1. intermetallic PtZn₄ (I4/m, #87): r2SCAN meta-GGA d_NN(Zn–Zn) 2.67 Å, closest Pt–Zn contact distance 2.69 Å
2. intermetallic YRh₃Cu₂ (P6/mmm, #191): r2SCAN meta-GGA L* 86, CIE a* -1, b* value 5, CIE 1976 a,b chroma 5
3. K₂TlBiI₆ (potassium thallium bismuth iodide) (R3, #146): r2SCAN+rVV10 energy above the ground-state hull 38 meV atom⁻¹, cohesive energy per atom 2.54 eV per atom, crystal density 4.51 g/cm^3, formation energy per atom including spin-orbit coupling -0.942 eV per atom
4. BiCu₂AlS₄ (bismuth copper aluminum sulfide) (I4̄2m, #121): r2SCAN meta-GGA Pugh's ductility index (B/G) 8.72, longitudinal sound velocity 4.17 km s⁻¹, v_t 1.31 km s⁻¹, mean acoustic wave velocity 1.50 km s⁻¹, characteristic Debye temperature Θ 161 K, minimum lattice thermal conductivity κ_min 0.50 W m-1 K-1
5. intermetallic Sc₃Cu₂Cd (P4/mmm, #123): r2SCAN meta-GGA unscreened Drude plasma energy 4.91 eV, minimum principal-axis bare plasma energy ħω_p,min 4.77 eV, first (lowest) plasmon energy 12.67 eV, plasmonic figure of merit −ε′/ε″ at 633 nm 0.16, solar absorptance at zero transmittance 45 %, daylight transmittance of a 10 nm film 42 %
6. Ti4NbTe8 (C2/m): r2SCAN+rVV10 elastic tensor component C44 29.3 GPa, elastic tensor component C55 37.5 GPa, elastic tensor component C66 43.7 GPa, elastic tensor component C15 -6.7 GPa, elastic tensor component C25 -3.2 GPa, elastic tensor component C35 4.3 GPa
7. P4/mmm BaNb7O9(001) on P42/mnm TiO2(100): r2SCAN+rVV10 (remark: this method failed a lab check: work of separation) separation work 1.04 J/m²
8. intermetallic HfTiW₁₄ (Cmmm, #65), neutral vacancy on the tungsten sublattice (site 3 of 6), 32-atom cell: HSE06 hybrid DFT N(E) within ~0.4 eV of E_F 0.440 states/eV per atom
9. Sr₂CoInO₅ (strontium cobalt indium oxide) (Cmc2₁, #36), at 600 K: r2SCAN+U cubic anharmonic force as a percentage of the harmonic force at classical thermal displacements 26, four-phonon percentage of the total scattering rate of heat-carrying phonons 20, tunnelling contribution as a percentage of thermal conductivity 35
10. perovskite SrHfS3 (Pnma): r2SCAN meta-GGA number of electrons in occupied 5d states per Hf atom 2.6, number of electrons in occupied 3p states per S atom 4.9, sulfur 3p band centre (filled states only, valence band top at zero) -2.46 eV
11. Tl2ZnMnBr6 (I4): r2SCAN+U+rVV10 hole effective mass in the ab plane 2.1 m_e, hole effective mass along the c axis 3.0 m_e
12. Cs2TlAgBr6 (Fm-3m): HSE06 hybrid DFT calculated E_g^dir 0.14 eV; vs expt.: band gap 0.95 eV (double perovskite, direct, parity-forbidden transition)
13. C₁₄H₁₄CdN₆O₃S₂ (C2/c, #15): r2SCAN+rVV10 elastic tensor component C11 39.5 GPa, elastic tensor component C12 20.2 GPa, elastic tensor component C13 19.4 GPa, elastic tensor component C22 32.9 GPa, elastic tensor component C23 13.5 GPa, elastic tensor component C33 21.1 GPa
14. intermetallic BaCuBi(110) surface (I4₁md, #109), 6.6 Å film: HISS calculated band gap E_g 1.0 eV
15. Pd2SnP (Pnma), (010) surface, 9.2 Å film: r2SCAN meta-GGA N(E) within ~0.2 eV of E_F 0.472 states/eV per atom
16. LaTaB₄ (lanthanum tantalum boride) (P6/mmm, #191): r2SCAN meta-GGA EFG V_zz (La) -23.7 ×10²¹ V/m², EFG asymmetry parameter η at the La site 0.00, La NQCC (absolute value) 118 MHz, La NQR frequency ν_NQR (highest line) 25.3 MHz, EFG V_zz (Ta) 4.01 ×10²¹ V/m², EFG asymmetry parameter η at the Ta site 0.00